We ran r2SCAN with HSE06's shift on glassy 61.3Ta2O5-22.6TiO2-16.1GeO2 (mol%) (remark: a learned potential made the glass) and found that its calculated Tauc gap is 4.465 eV and its refractive index at 633 nm is 2.149. We ran r2SCAN with HSE06's shift on glassy 85.1SiO2-6.3P2O5-4.6B2O3-4Al2O3 (mol%) (remark: a learned potential made the glass) and found that its calculated Tauc gap is 7.692 eV and its refractive index at 633 nm is 1.472. When glassy 51.5La2O3-34.8SiO2-13.6HfO2 (mol%) is calculated with r2SCAN with HSE06's shift (remark: a learned potential made the glass), the calculated Tauc gap is 5.505 eV and the refractive index at 633 nm is 1.944. When amorphous Al56Hf34Ti10 oxide is calculated with r2SCAN with HSE06's shift (remark: a learned potential made the glass), the calculated Tauc gap is 4.461 eV and the refractive index at 633 nm is 1.936. When amorphous Si92B8 oxynitride with 89% N is calculated with r2SCAN with HSE06's shift (remark: a learned potential made the glass), the calculated Tauc gap is 4.521 eV and the refractive index at 633 nm is 1.992. When amorphous Nb29Ta26Ti14Te31 oxide is calculated with r2SCAN with HSE06's shift (remark: a learned potential made the glass), the calculated Tauc gap is 3.969 eV and the refractive index at 633 nm is 2.165. We ran r2SCAN with HSE06's shift on glassy 71.1SiO2-25.8BaO-3.1Al2O3 (mol%) (remark: a learned potential made the glass) and found that its calculated Tauc gap is 6.260 eV and its refractive index at 633 nm is 1.569. When amorphous Al69Sc31 oxide is calculated with r2SCAN with HSE06's shift (remark: a learned potential made the glass), the calculated Tauc gap is 5.932 eV and the refractive index at 633 nm is 1.811. When glassy 64.9HfO2-25La2O3-10.1Al2O3 (mol%) is calculated with r2SCAN with HSE06's shift (remark: a learned potential made the glass), the calculated Tauc gap is 5.565 eV and the refractive index at 633 nm is 2.010. We ran r2SCAN with HSE06's shift on glassy Ge28As22Se36Te14 (remark: a learned potential made the glass; this method failed a lab check: Tauc gap, between like materials) and found that its calculated Tauc gap is 1.026 eV. We ran r2SCAN with HSE06's shift on glassy As16Sn13Se71 (remark: a learned potential made the glass; this method failed a lab check: Tauc gap, between like materials) and found that its calculated Tauc gap is 1.327 eV. We ran r2SCAN with HSE06's shift on amorphous As45Ge19Se36 (remark: a learned potential made the glass; this method failed a lab check: Tauc gap, between like materials) and found that its calculated Tauc gap is 1.267 eV. When glassy 67ZrO2-23.1TiO2-9.9Y2O3 (mol%) is calculated with r2SCAN with HSE06's shift (remark: a learned potential made the glass), the calculated Tauc gap is 4.490 eV and the refractive index at 633 nm is 2.189. When glassy 47.1Ta2O5-19.1TiO2-17.6ZrO2-16.2SiO2 (mol%) is calculated with r2SCAN with HSE06's shift (remark: a learned potential made the glass), the calculated Tauc gap is 4.494 eV and the refractive index at 633 nm is 2.073. We ran r2SCAN with HSE06's shift on glassy 72.4SiO2-19.5GeO2-8.1Na2O (mol%) (remark: a learned potential made the glass) and found that its calculated Tauc gap is 5.996 eV and its refractive index at 633 nm is 1.522. When amorphous Hf46La39Ta15 oxide is calculated with r2SCAN with HSE06's shift (remark: a learned potential made the glass), the calculated Tauc gap is 5.314 eV and the refractive index at 633 nm is 2.072.